Simulation summary

SrCdAsF in P4/nmm by DFT-r2SCAN => in-plane (ab) electron effective mass 0.19 mₑ, electron effective mass me* along the c direction 0.37 mₑ